DFT results

r2SCAN with HSE06's shift predicts that amorphous In75Si13Sn12 oxide (remark: a learned potential made the glass) has a refractive index n at λ = 633 nm of 2.008.
r2SCAN with HSE06's shift predicts that glassy Sn-In-O (cation ratio Sn:In = 55:45) (remark: a learned potential made the glass) has a refractive index n at λ = 633 nm of 2.110.
r2SCAN with HSE06's shift gives glassy ZnGaSnAlOx (Zn:Ga:Sn:Al = 52:28:11:9) (remark: a learned potential made the glass) a refractive index n at λ = 633 nm of 1.943.
r2SCAN with HSE06's shift predicts that glassy (In₀.₇₃Ga₀.₂₇)₂O₃ (remark: a learned potential made the glass) has a refractive index n at λ = 633 nm of 2.080.
r2SCAN with HSE06's shift predicts that glassy InGaSiOx (In:Ga:Si = 66:22:12) (remark: a learned potential made the glass) has a refractive index n at λ = 633 nm of 1.993.
r2SCAN with HSE06's shift gives glassy SnGaOx (Sn:Ga = 72:28) (remark: a learned potential made the glass) a refractive index n at λ = 633 nm of 2.040.
r2SCAN with HSE06's shift gives glassy ZnGaOx (Zn:Ga = 57:43) (remark: a learned potential made the glass) a refractive index n at λ = 633 nm of 1.952.
r2SCAN with HSE06's shift gives glassy Zn-Mg-O (cation ratio Zn:Mg = 76:24) (remark: a learned potential made the glass) a refractive index n at λ = 633 nm of 1.967.
r2SCAN with HSE06's shift predicts that glassy Sn-Zn-In-O (cation ratio Sn:Zn:In = 57:25:18) (remark: a learned potential made the glass) has a refractive index n at λ = 633 nm of 2.075.
r2SCAN with HSE06's shift predicts that amorphous In87Sn13 oxide (remark: a learned potential made the glass) has a refractive index n at λ = 633 nm of 2.153.
r2SCAN with HSE06's shift predicts that glassy zinc zirconium oxide (Zr/(Zn+Zr) = 0.2) (remark: a learned potential made the glass) has a refractive index n at λ = 633 nm of 2.054.
r2SCAN with HSE06's shift predicts that glassy indium zirconium oxide (Zr/(In+Zr) = 0.05) (remark: a learned potential made the glass) has a refractive index n at λ = 633 nm of 2.147.
r2SCAN with HSE06's shift predicts that glassy SnGeInZnOx (Sn:Ge:In:Zn = 62:16:11:11) (remark: a learned potential made the glass) has a refractive index n at λ = 633 nm of 2.035.
r2SCAN with HSE06's shift predicts that glassy ZnGaAlInOx (Zn:Ga:Al:In = 51:25:12:12) (remark: a learned potential made the glass) has a refractive index n at λ = 633 nm of 1.949.
r2SCAN with HSE06's shift predicts that glassy AlZnSiOx (Al:Zn:Si = 57:37:6) (remark: a learned potential made the glass) has a refractive index n at λ = 633 nm of 1.740.
r2SCAN with HSE06's shift predicts that glassy In-Zn-Sn-O (cation ratio In:Zn:Sn = 46:37:17) (remark: a learned potential made the glass) has a refractive index n at λ = 633 nm of 2.118.